DFT results

When antiperovskite Tb3InN is calculated with r2SCAN meta-GGA, the Tb RMS displacement per axis at 298 K is 0.078 angstrom, the In RMS displacement per axis at 298 K is 0.083 angstrom and the N RMS displacement per axis at 298 K is 0.073 angstrom. When spinel LiTi2O4 is calculated with r2SCAN+U, the spin magnetic moment of Ti is 0.59 Bohr magnetons. We ran r2SCAN+rVV10 on the (100) surface of BaPt4Ge2 (P42/mnm) and found that its work function φ is 2.51 eV. When a L12 Ni3Si (110)/orthorhombic KNbO3 (010) junction is calculated with r2SCAN+rVV10, the minimum atom–atom distance between film and substrate is 1.83 angstrom and the interface dipole is 0.26 eV. When HgCdTe2 (Cm) is calculated with HSE06 with spin–orbit coupling, the S_undoped(300 K) with DOS scattering is -736 μV/K, the S_undoped(600 K) with DOS scattering is -354 μV/K and the S_undoped(900 K) with DOS scattering is -231 μV/K. When PdGeS2Se (C2/m) (+1.5% biaxial strain in the (010) plane) is calculated with rev-vdW-DF2, the harmonic mean of the directional hole effective masses is 1.239 m_e, the E_strained − E_unstrained is 0.965 meV per atom and the ⟨σ∥⟩ (tension positive) is 0.541 GPa. We ran r2SCAN meta-GGA on Pt2As2O7 (Fd-3m) and found that its compression modulus is 208 GPa. When amorphous Ta71Al18Ba11 oxide is calculated with r2SCAN+rVV10 (remark: a learned potential made the glass; this method failed its lab check; its conductivities tend to be low), the thermal conductivity at 600 K from Allen-Feldman theory is 0.731 W m-1 K-1.